Simulation summary

formula  space group  system  theory  difference between the largest and the smallest expansion along the cell's axes, from 300 K to 1200 K, in dynamics under a universal potential [10⁻⁶/K]
ReRuAlSi2  I4mm  temperature: 1200  PET-MAD  2.1